| formula | space group | theory | result |
|---|---|---|---|
| Ag3CrSe4 | P-43m | r2SCAN+rVV10 | volume of the unit cell (8 atoms) 230.4 Å³; volume per atom 28.80 Å³ |
| TiMnRhGe | F-43m | BLYP | unit cell volume 225.9 Å³; number of atoms in the cell 16 |
| monoclinic Li2Ga2SeTe3 | C2, no. 5 | r2SCAN meta-GGA | unit cell volume 451.9 Å³; number of formula units Z 2 |
| tetragonal LiHg2Al2 | P4/nmm, no. 129 | PET-OMAD-S (machine-learned potential) | cell volume V 209.0 Å³; number of atoms in the cell 10 |